First-principles data

Hf3 Se4 Te4 Ti1 (P3m1, #156), Sc substituting for Hf (ScHf) (next to 3 Se and 3 Te), 1 in 9 by r²SCAN+D3(BJ) -> lattice parameter along the a axis 3.801 Å, unit cell dimension c 25.91 Å, doped-site bond distance d_avg, averaged over the 6 nearest neighbours 2.787 Å, volumetric strain based on volume per atom -0.126 %
C4 Ti1 V1 Zr2 (R3m, #160), (11-20) surface plane, 4.7 Å film by HSE06 hybrid DFT -> density of states N(E) averaged over approximately E_F ± 0.2 eV 0.250 states/eV per atom
Br3 Cs1 Yb1 (Pm-3m, #221) by r²SCAN + spin-orbit coupling (remark: The undoped crystal's own electrons and holes change the coefficient by 10 μV/K or more up to 10¹⁸ per cm³ at 300 K, up to 10²⁰ at 600 K and up to 10²¹ at 900 K, and the second set's often at heavier doping and lower temperature too. Those values, of which some even have their sign reversed, hang on the gap, and on giving electrons and holes the same relaxation time. r2SCAN usually makes a gap too narrow. HSE06 gives these bands a gap of 2.36 eV; The holes are so heavy that they may hop rather than move in bands, which the calculation assumes) -> Seebeck coefficient S (undoped, DOS scattering, 300 K) -613 μV/K, Seebeck coefficient S (undoped, DOS scattering, 600 K) -244 μV/K, Seebeck coefficient S (undoped, DOS scattering, 900 K) -139 μV/K
CaPd(CO3)2 (R-3) by r2SCAN meta-GGA -> u_rms of O along c at 298 K 0.122 Å, u_rms,⊥c(O, 298 K) 0.095 Å